Computed values

amorphous Al67Sc33 oxide; r2SCAN+rVV10 (remark: a learned potential made the glass; this method failed its lab check; its conductivities tend to be low); Allen-Feldman thermal conductivity (600 K) 1.70 W/(m K)
TlBiTe2 [R-3m]; r2SCAN+SOC (remark: The undoped crystal's own electrons and holes change the coefficient by 10 μV/K or more up to 10¹⁹ per cm³ at 300 K, up to 10¹⁹ at 600 K and up to 10²⁰ at 900 K, and the second set's often at heavier doping and lower temperature too. Those values, of which some even have their sign reversed, hang on the gap, and on giving electrons and holes the same relaxation time. r2SCAN usually makes a gap too narrow. HSE06 gives these bands a gap of 0.05 eV); undoped Seebeck coefficient (a, 300 K) 30 μV/K; undoped Seebeck coefficient (a, 600 K) 8 μV/K; undoped Seebeck coefficient (a, 900 K) -1 μV/K; undoped Seebeck coefficient (c, 300 K) 14 μV/K; undoped Seebeck coefficient (c, 600 K) -21 μV/K; undoped Seebeck coefficient (c, 900 K) -20 μV/K
La2Y3Sn2 [C2/m]; r²SCAN; states at the Fermi level 0.54 per eV per atom
VB(010)/Tc(10-10) interface; r2SCAN+rVV10; work of separation 5.70 J/m²; shortest distance across 2.05 Å; contact potential 0.68 eV
Sr10Mg2Fe3Mo5O30 [P-1]; r2SCAN+U; formation energy -2.68 eV per atom
ZrMnCo2Ir2Al2 [P-4m2]; r²SCAN; states at the Fermi level 0.18 per eV per atom
Ti3GaO (titanium gallium oxide) [Cmcm]; r²SCAN; plasma frequency 3.21 eV; rms Fermi velocity 2.82 ×10⁵ m/s; resistivity times mean free path 14.4 ×10⁻¹⁶ Ω m²; lowest plasma frequency 1.93 eV; highest plasma frequency 4.59 eV; resistivity times mean free path along best axis 7.33 ×10⁻¹⁶ Ω m²
Sr2PdAu4Sn3 [P-4m2]; r²SCAN; volume 24.0 Å³ per atom
LiAg3Cl6 (lithium silver chloride) [Cmmm]; r²SCAN; mean Bader basin volume (Li) 4.9 Å³; mean Bader basin volume (Ag) 19.1 Å³; mean Bader basin volume (Cl) 29.6 Å³
CaV4O9 (calcium vanadium oxide) [P4/n], temp. 300 K; r2SCAN+U; frequency below which heat is carried in 100 nm grains (50%) 86 cm-1; frequency below which heat is carried in 100 nm grains (90%) 346 cm-1
CuFeI2Cl2 [P1]; r2SCAN+U+rVV10 shifted to the HSE06 gap; refractive index at 589 nm (at 23° from b) 2.63; refractive index at 589 nm (at 9° from a) 3.05; refractive index at 589 nm (at 49° from c) 3.77
LiNd2OsO6 [P21/c]; HSE06 (remark: 4f levels left out); calculated least direct gap 2.42 eV